First-principles data

At the r²SCAN level, Rh3Al (I4/mmm, no. 139) shows an interband ε2 (0.5 eV) of 90, an interband ε2 (0.75 eV) of 67, an interband ε2 (1 eV) of 60, an interband ε2 (1.25 eV) of 50, an interband ε2 (1.5 eV) of 50 and an interband ε2 (2 eV) of 34.

According to r²SCAN, Ca4ScS5 (I4/mmm, no. 139) has an interband ε2 (0.5 eV) of 0.01, an interband ε2 (0.75 eV) of 8.1, an interband ε2 (1 eV) of 5.4, an interband ε2 (1.25 eV) of 2.2, an interband ε2 (1.5 eV) of 0.93 and an interband ε2 (2 eV) of 0.21.

According to r²SCAN, BaZnInSn2 (I-4m2, no. 119) has an interband ε2 (0.5 eV) of 32, an interband ε2 (0.75 eV) of 37, an interband ε2 (1 eV) of 31, an interband ε2 (1.25 eV) of 27, an interband ε2 (1.5 eV) of 26 and an interband ε2 (2 eV) of 31.

At the r²SCAN level, BaIr5Si3 (Cmcm, no. 63) shows an interband ε2 (0.5 eV) of 60, an interband ε2 (0.75 eV) of 46, an interband ε2 (1 eV) of 41, an interband ε2 (1.25 eV) of 36, an interband ε2 (1.5 eV) of 23 and an interband ε2 (2 eV) of 17.

At the r²SCAN level, Pt2AgSn (P4/mmm, no. 123) shows an interband ε2 (3 eV) of 14 and an interband ε2 (5 eV) of 7.7.

At the r²SCAN level, eta-Ti3N2 (R-3m, no. 166) shows an interband ε2 (3 eV) of 11 and an interband ε2 (5 eV) of 5.6.

At the r²SCAN level, AgSnNb2S4 (P-3m1) shows an interband ε2 (3 eV) of 10 and an interband ε2 (5 eV) of 14.

At the r²SCAN level, Y3IrAu2In3 (P-62m, no. 189) shows an interband ε2 (0.5 eV) of 43, an interband ε2 (0.75 eV) of 35, an interband ε2 (1 eV) of 28, an interband ε2 (1.25 eV) of 17, an interband ε2 (1.5 eV) of 15 and an interband ε2 (2 eV) of 18.

According to r²SCAN, Y2Zn3In3 (Pmmm, no. 47) has an interband ε2 (0.5 eV) of 31, an interband ε2 (0.75 eV) of 26, an interband ε2 (1 eV) of 27, an interband ε2 (1.25 eV) of 31, an interband ε2 (1.5 eV) of 40 and an interband ε2 (2 eV) of 31.

At the r²SCAN level, Y2HfPt3Si4 (P-4m2, no. 115) shows an interband ε2 (0.5 eV) of 38, an interband ε2 (0.75 eV) of 30, an interband ε2 (1 eV) of 27, an interband ε2 (1.25 eV) of 21, an interband ε2 (1.5 eV) of 24 and an interband ε2 (2 eV) of 19.

At the r²SCAN level, Au6InAl (C2/m, no. 12) shows an interband ε2 (3 eV) of 8.9 and an interband ε2 (5 eV) of 4.5.

According to r²SCAN, Hf4Co2AsP (Pm) has an interband ε2 (3 eV) of 13 and an interband ε2 (5 eV) of 12.

According to r²SCAN, Ag3Cd4 (Immm) has an interband ε2 (0.5 eV) of 10, an interband ε2 (0.75 eV) of 3.7, an interband ε2 (1 eV) of 3.0, an interband ε2 (1.25 eV) of 8.8, an interband ε2 (1.5 eV) of 16 and an interband ε2 (2 eV) of 15.

At the r²SCAN level, La6PdAu (I4/mmm, no. 139) shows an interband ε2 (3 eV) of 8.8 and an interband ε2 (5 eV) of 5.2.

At the r2SCAN+rVV10 level, Ca2Sc2Bi2As (I4/mmm, no. 139) shows an interband ε2 (3 eV) of 13 and an interband ε2 (5 eV) of 5.8.

At the r2SCAN+rVV10 level, K4Sb3 (Cmcm, no. 63) shows an interband ε2 (3 eV) of 3.9 and an interband ε2 (5 eV) of 5.9.